Task: estimate the GGA-PBEsol result for Ti2TaC3 (space group P-3m1, no. 164).
Answer: cell volume V (6 atoms) 61.73 Å³

Q: What does r2SCAN+rVV10 give for SiSe3 (space group P2_1/c, no. 14)?
A: The cell volume V is 429.3 Å³ and the number of atoms in the cell is 16.

Task: estimate the LDA result for MnNa2F4 (space group I4/mmm, no. 139).
Answer: cell volume V (14 atoms) 188.8 Å³ and volume per atom 13.49 Å³

Task: estimate the HSE result for CuZn2Ga (space group P4/mmm).
Answer: cell volume V (Z = 1) 59.11 Å³

Q: What does LDA give for ZrHfSrPbO6 (space group F-43m, no. 216)?
A: The cell volume V is 547.2 Å³ and the number of formula units Z is 4.

Task: estimate the GGA-PBE result for 1T-cobalt disulfide.
Answer: cell volume V (Z = 1) 46.35 Å³

Task: estimate the r²SCAN result for Hg5CdSe2Te4 (space group Cm, no. 8).
Answer: cell volume V (24 atoms) 800.8 Å³

Q: What does rev-vdW-DF2 give for Ta2SnS2Se4 (space group P3m1, no. 156)?
A: The cell volume V is 207.0 Å³ and the number of atoms in the cell is 9.

Task: estimate the r²SCAN result for SrBaGe3 (space group Cmcm, no. 63).
Answer: cell volume V (20 atoms) 571.0 Å³

Task: estimate the LDA result for PbSe3 (space group P2_1/m, no. 11).
Answer: cell volume V (8 atoms) 218.7 Å³

Task: estimate the r²SCAN result for Yb2BaSi3O10 (space group P2_1/m, no. 11).
Answer: cell volume V (32 atoms) 424.6 Å³

Q: What does r²SCAN give for Ta3YO6 (space group P6_3/mcm, no. 193)?
A: The cell volume V (20 atoms) is 253.8 Å³.